Calculated properties

amorphous Sn65Zn35 oxide by r²SCAN+rVV10 (remark: a learned potential made the glass) → harmonic heat capacity (500 K) 0.470 J/(g K), harmonic heat capacity (600 K) 0.484 J/(g K)
Mg2Pd3Sn (space group Cmmm) by hybrid DFT (HSE06) → calculated band gap 0.00 eV
barium thioaluminate (space group P4/nbm), for T = 300 K by r²SCAN+rVV10 → cubic forces at classical thermal displacements percent of harmonic 16, four phonon percent of heat carrying phonons scattering 9, tunnelling percent of conductivity 2
ordered Au3In0.75Al0.25 (space group P4/mmm) by DFT (r2SCAN) → nearest neighbours (Au–Al) 2.84 Å, nearest neighbours (Au–Au) 2.84 Å, nearest neighbours (Au–In) 2.94 Å
V4WRh (space group C2/m) by DFT (r2SCAN) → electrons per atom (filled shells, V 3d) 3.9, band centre from the Fermi level (filled shells, V 3d) -1.94 eV, electrons per atom (filled shells, W 5d) 5.1, band centre from the Fermi level (filled shells, W 5d) -2.57 eV, electrons per atom (filled shells, Rh 4d) 8.2, band centre from the Fermi level (filled shells, Rh 4d) -3.77 eV
rock-salt PaN(110) on cubic TiCoSb(110) by r²SCAN+rVV10 → shortest distance across 2.06 Å, interface dipole -1.22 eV
CsClF2 (space group C2/m), neutral chlorine interstitial, simulation box of 32 atoms by PBE0 (remark: doubtful) → calculated widest gap near the Fermi level 3.266 eV
Ba2Zn3In4Al (space group P-4m2) by DFT (r2SCAN) → states at the Fermi level per eV per atom of its element (Ba 5d) 0.46, states at the Fermi level per eV per atom of its element (Zn 3d) 0.009, states at the Fermi level per eV per atom of its element (In 5s) 0.037, states at the Fermi level per eV per atom of its element (In 5p) 0.43, states at the Fermi level per eV per atom of its element (Al 3p) 0.21